Calculated properties

crystal & space group & method & result \\
\hline
erbium disilicide (ErSi₂) & P6/mmm & optB88-vdW & conventional cell volume 56.49 Å³; number of formula units Z 1 \\
K2CrF5 & Pnma & r²SCAN+U & conventional cell volume 470.4 Å³; number of atoms in the cell 32 \\
NiCuAl & Cmcm & r2SCAN & conventional cell volume 140.2 Å³; number of formula units Z 4; volume per atom 11.68 Å³ \\
Cd₄SSe₂Te & R3m & MS1 & conventional cell volume (hexagonal axes) 712.7 Å³; number of formula units Z 3 \\
YOs₂SiC & Cmcm & r2SCAN & conventional cell volume (Z = 4) 303.0 Å³; volume per atom 15.15 Å³ \\
Bi2HgO6 & P-31m & r2SCAN & conventional cell volume (Z = 1) 130.8 Å³ \\
LuPtP & P6̄m2 & PBEsol & conventional cell volume 53.32 Å³; number of atoms in the cell 3; volume per atom 17.77 Å³ \\
BaLaPd₂P₂ & C2/m & HSE06 & conventional cell volume (12 atoms) 271.1 Å³ \\
In4NSb3 & Pmm2 & r2SCAN & conventional cell volume 232.6 Å³; number of atoms in the cell 8; volume per atom 29.08 Å³ \\
Sc₄InAl₂N₇ & R3m & PBEsol & conventional cell volume (hexagonal axes, 42 atoms) 443.0 Å³ \\
Sc₃CoAg₂ & Cmmm & HSE06 & conventional cell volume 442.3 Å³; number of formula units Z 4; volume per atom 18.43 Å³ \\
double perovskite Ba₂YSbO₆ & Fm3̄m & WC & conventional cell volume 600.9 Å³; number of formula units Z 4; volume per atom 15.02 Å³ \\